Calculated properties

| Crystal | Space group | Case | Functional | Remark | Result | measured |
|---|---|---|---|---|---|---|
| SnN3 | R-3m | - | r2SCAN | - | volume 10.9 Å³/atom | - |
| AgCs₂H₃ | P2₁/c | - | r2SCAN | - | energy of formation -0.19 eV/atom | - |
| Mg₃S₂ | R32 | - | PBEsol | - | lowest optical phonon at the zone centre (negative if imaginary) 44.24 cm⁻¹ | - |
| NaCaPdH6 | F-43m | - | r2SCAN | - | density 3.17 g/cm³; energy above competing phases 60 meV/atom; cohesive energy 2.71 eV/atom; states at Fermi level 0.15 per eV per atom | - |
| Cu₂LiSn | P6₃/mmc | - | PBE | - | energy of formation -0.19 eV/atom | - |
| rock-salt PbSe | - | - | PBE | without LO-TO splitting | top optical phonon 31 cm-1 | zone-centre TO phonon 44 cm⁻¹ (300 K) |
| Na₂Zn | I4/mcm | - | PBEsol | without LO-TO splitting | top optical phonon 231 cm-1 | - |
| Br₄GaLi₃ | Pm3̄m | - | r²SCAN+rVV10 | - | net moment 0.00 μB/atom | - |
| Re₄SiV₃ | R3̄m | - | PBEsol with the coupling to phonons | - | Sommerfeld coefficient γ 18.49 mJ/(mol K²) | - |
| BaS₂Sr | R3̄m | - | r²SCAN+rVV10 | - | density 4.02 g/cm³; energy above competing phases 13 meV/atom; cohesive energy 5.04 eV/atom | - |
| Ni₃O₁₉Si₈ | P1 | - | r²SCAN+U | - | calculated band gap 3.43 eV | - |
| GeO₄Zr | P4̄m2 | - | PBE | doubtful | hole mass (harmonic mean over directions) 1.623 m_e | - |
| S₄SnSr₃ | Fmm2 | - | r²SCAN, averaged at 300 K | - | mean hole mass 0.33 mₑ | - |
| KNaTe | P63/mmc | - | r²SCAN+rVV10 | - | lowest optical vibration -50 cm⁻¹; highest vibration at Γ, with the longitudinal shift 210 cm⁻¹ | - |
| B3 OZn | - | - | PBEsol | - | mean lattice thermal conductivity at 300 K 53.35 W/(m K); mean lattice thermal conductivity at 300 K with a single isotope of each element 59.93 W/(m K) | OZn (wurtzite, P63mc): thermal conductivity 0.54 W/(cm K) (approximate value) |
| GeSb2Se4 | R3m | sheet, 1 layer | LDA | - | cleavage energy 0.44 J/m2 | - |
| BaSb₂Se₂Th | Pm | - | PBEsol | - | density 7.43 g/cm³; states at Fermi level 0.04 per eV per atom | - |
| Ge2H3ICl2 | P1 | - | rev-vdW-DF2 | - | density 3.14 g/cm³; energy above competing phases 109 meV/atom | - |
| MoOs6Si | P-6m2 | - | r2SCAN | - | density 18.68 g/cm³; energy above competing phases 266 meV/atom; cohesive energy 7.24 eV/atom; states at Fermi level 1.28 per eV per atom | - |
| Li₂PdSn₂ | I4₁/amd | - | r2SCAN | - | density 6.05 g/cm³; energy above competing phases -18 meV/atom; cohesive energy 3.26 eV/atom; states at Fermi level 0.33 per eV per atom | - |
| Ag₃Y | I4/mmm | - | r2SCAN | - | density 8.51 g/cm³; cohesive energy 3.39 eV/atom; states at Fermi level 0.51 per eV per atom | - |
| AlB2-type Al₂Th | - | - | r2SCAN | - | density 6.75 g/cm³; cohesive energy 4.88 eV/atom; states at Fermi level 0.15 per eV per atom | density 6.85 g/cm³ (AlB2 type, powder, X-ray density) |
| cooperite (PtS) | - | (001) in-plane biaxial strain of -4.5% | HSE06@PBE | - | calculated band gap 1.20 eV | PtS (tetragonal, B17, P42/mmc): band gap 0.64 eV (polycrystal, thermal gap, p-type) |
| Au₂BiCs₄P | Amm2 | - | r²SCAN+rVV10 | - | energy of formation -0.56 eV/atom | - |
| Al₂GaN₃ | P3m1 | P3m1 atomic arrangement with 33% mixed pairs | LDA | - | lattice constant a 3.114 Å; lattice constant c 15.08 Å; density 4.346 g/cm³; mean distance to the nearest neighbour 1.892 Å | - |
| wurtzite CdSe | P63mc | - | r²SCAN+rVV10 | - | density 5.59 g/cm³; energy above competing phases -377 meV/atom; cohesive energy 2.74 eV/atom | density 5.67 g/cm³ (hexagonal), cohesive energy 108.8 kcal/mol, or 2.359 eV per atom |
| Cs₃F₄Tl | I4/mmm | - | r²SCAN+rVV10 | - | calculated band gap 4.64 eV | - |
| FeO₆Pb₂Re | Imma | - | r²SCAN+U | - | density 9.02 g/cm³; energy above competing phases 63 meV/atom; states at Fermi level 0.12 per eV per atom | - |
| Cu₃MnSe₄ | P4̄3m | - | r²SCAN+rVV10 | - | net moment 0.25 μB/atom | - |
| BrEuF | R3̄m | - | r2SCAN | - | calculated band gap 0.82 eV | - |
| HfAl2B6 | P6/mmm | wavelength: 555, thickness: 10 | PBEsol | - | yellowness b* 8; chroma C* 14; share of sunlight that a flat surface absorbs 45 %; transmittance of daylight through a film 10 nm thick 37 %; width of the hyperbolic range of photon energy 0.00 eV; contrast of the reflectance between polarisations at 555 nm 15 points | - |
| Ce₂O₆UYb | P2₁/c | - | r²SCAN+U | - | largest atomic moment 1.67 μB; magnetisation 0.30 T; lead of parallel spins over the best other order 3 meV per magnetic atom | - |